First-principles data

Formula, Symmetry, Theory, Result
orthorhombic F₁₁Fe₆O, Amm2, r2SCAN+U, calculated minimum direct energy gap 0.93 eV
trigonal Cu₂MgS₂ (copper magnesium sulfide), P3̄m1, HSEsol, calculated minimum direct energy gap 2.24 eV; mass density 4.71 g/cm³; energy relative to the most stable decomposition products 13 meV atom⁻¹
cubic sodium tetrahydridoborate, F4̄3m, DFT-HSE06, calculated minimum direct energy gap 7.97 eV
triclinic Ba₂PbO₃ (barium lead oxide), P1̄, DFT-HSE06, calculated minimum direct energy gap 2.99 eV